Computed values

With r²SCAN, we obtain for Sr3Bi2V3O14 (P-1) an energy above the ground-state hull of 50 meV atom⁻¹, an E_coh of 5.44 eV/atom, an electronic density of states at the Fermi level N(EF) of 0.21 per eV per atom, a bare linear specific-heat coefficient γb of 10.8 mJ/(mol K²), a ρ_calc of 5.47 g cm⁻³ and an E_form (SOC) of -2.504 eV/atom.